{"compound": "MgGeAs2", "space_group": "I-42d", "system": "(116) surface", "method": "r2SCAN+rVV10", "surface energy [J/m²]": 0.85}
{"compound": "orthorhombic Ca₂GaSi₃ (110) surface", "space_group": "Imm2, no. 44", "method": "DFT (r2SCAN)", "surface energy [J/m²]": 0.81}
{"compound": "L21 Ni₂CuSb (110) surface", "system": "4.2 Å film", "method": "DFT (r2SCAN)", "surface energy [J/m²]": 1.11}
{"compound": "trigonal KNaCd₂Sb₂ (112̄0) surface", "space_group": "P3̄m1, no. 164", "system": "4.8 Å film", "method": "DFT-PBEsol", "surface energy [J/m²]": 0.36}
{"compound": "tetragonal Na₂HgSnTe₄ (010) surface", "space_group": "I4̄, no. 82", "method": "r2SCAN+rVV10", "remark": "may be polar", "surface energy [J/m²]": 0.33}
{"compound": "GaAl(BO3)2", "space_group": "R-3", "system": "(10-14) surface", "method": "DFT (r2SCAN)", "surface energy [J/m²]": 0.96}
{"compound": "monoclinic Hf₂NbVN₄ (010) surface", "space_group": "Cm, no. 8", "system": "4.7 Å film", "method": "SevenNet-l3i5 (machine-learned potential)", "surface energy [J/m²]": 2.40}
{"compound": "trigonal scandium tellurate (011̄1) surface", "space_group": "P321, no. 150", "method": "DFT (r2SCAN)", "surface energy [J/m²]": 1.38}
{"compound": "trigonal K₂BaBi₃O₉ (011̄2) surface", "space_group": "P3̄m1, no. 164", "method": "DFT (r2SCAN)", "surface energy [J/m²]": 0.86}
{"compound": "orthorhombic CaPrSi₃ (111) surface", "space_group": "Cmcm, no. 63", "method": "DFT (r2SCAN)", "surface energy [J/m²]": 0.76}
{"compound": "orthorhombic CaLa₃Pt₂ (110) surface", "space_group": "Pmc2₁, no. 26", "system": "4.3 Å film", "method": "DFT (r2SCAN)", "surface energy [J/m²]": 0.70}
{"compound": "tetragonal CsClF (110) surface", "space_group": "I4/mmm, no. 139", "system": "9.0 Å film", "method": "r2SCAN+SOC", "remark": "doubtful: it includes the strain energy of another functional's geometry", "surface energy [J/m²]": 0.13}